DFT results

[SevenNet-0 (machine-learned potential)] Ba2V3O9 [P21]: unit cell volume (28 atoms) = 447.8 Å³
[SevenNet-0 (machine-learned potential)] Ca3BiPO8 [R3m]: unit-cell volume (hexagonal axes, 39 atoms) = 556.4 Å³